{"formula": "Fe₄IrP", "sg": "P3̄m1", "xc": "r2SCAN meta-GGA", "total spin moment [μB per formula unit]": 11.05}
{"formula": "Gd₄CuSn₈", "sg": "Pmm2", "xc": "PBE+U", "remark": "another spin order may be lower", "magnetic moment [μB per formula unit]": 28.64}
{"formula": "CaFe2HfO6", "sg": "R32", "xc": "revTPSS", "remark": "another spin order may be lower", "magnetic moment [μB/formula unit]": 5.85}
{"formula": "K4CaCe3S8", "sg": "R-3m", "xc": "r2SCAN+rVV10", "net moment [μB/formula unit]": 2.00}
{"formula": "Na2AgAs", "sg": "Pnma", "xc": "r2SCAN+rVV10", "total magnetic moment per formula unit [μB]": 0.00}
{"formula": "NaCaMnO4", "sg": "Cmcm", "xc": "r2SCAN+U", "magnetic moment per formula unit [μB]": 0.00}
{"formula": "SmYGe₂", "sg": "Pmn2₁", "xc": "DFT (PBEsol)", "remark": "4f moments left out", "net magnetic moment [μB/formula unit]": 0.00}
{"formula": "Y₃Rh₂Cu₂Zn₄", "sg": "Immm", "xc": "r2SCAN meta-GGA", "total magnetic moment [μB/formula unit]": 0.00}
{"formula": "PdBi₂", "sg": "P4/mmm", "xc": "r2SCAN+rVV10", "net moment [μB/formula unit]": 0.00}
{"formula": "Cs4PbSnGe2", "sg": "I-4", "xc": "r2SCAN+rVV10", "magnetic moment [μB/formula unit]": 0.00}
{"formula": "TlGeF₃", "sg": "P1", "xc": "r2SCAN+rVV10", "magnetic moment [μB/formula unit]": 0.00}
{"formula": "NaLa₄AgO₈", "sg": "Pmna", "xc": "r2SCAN meta-GGA", "magnetic moment [μB/formula unit]": 0.00}